Calculated properties

r2SCAN run on Ba2InNbO6 [Fm-3m] finished: number of electrons in occupied 5p states per Ba atom = 5.9, centre of gravity of the occupied Ba 5p states with respect to the top of the valence band = -10.44 eV, number of electrons in occupied 5s states per In atom = 0.5, centre of gravity of the occupied In 5s states with respect to the top of the valence band = -5.24 eV, number of electrons in occupied 5p states per In atom = 0.8, centre of gravity of the occupied In 5p states with respect to the top of the valence band = -3.29 eV
r2SCAN run on YHfAl [P4/nmm] finished: number of electrons in occupied 4d states per Y atom = 1.9, mean energy of the filled yttrium 4d states measured from the Fermi level = -1.30 eV, number of electrons in occupied 5d states per Hf atom = 3.0, mean energy of the filled hafnium 5d states measured from the Fermi level = -1.36 eV, number of electrons in occupied 3p states per Al atom = 2.5, mean energy of the filled aluminum 3p states measured from the Fermi level = -1.62 eV
r2SCAN run on CdPdF6 [R-3] finished: number of electrons in occupied 4d states per Cd atom = 9.9, centre of gravity of the occupied Cd 4d states with respect to the top of the valence band = -5.35 eV, number of electrons in occupied 4d states per Pd atom = 7.5, centre of gravity of the occupied Pd 4d states with respect to the top of the valence band = -3.24 eV, number of electrons in occupied 2p states per F atom = 5.6, centre of gravity of the occupied F 2p states with respect to the top of the valence band = -2.65 eV
r2SCAN run on SiO2 [#221] finished: number of electrons in occupied 3p states per Si atom = 0.9, centre of gravity of the occupied Si 3p states with respect to the top of the valence band = -4.68 eV, number of electrons in occupied 2p states per O atom = 5.2, centre of gravity of the occupied O 2p states with respect to the top of the valence band = -2.82 eV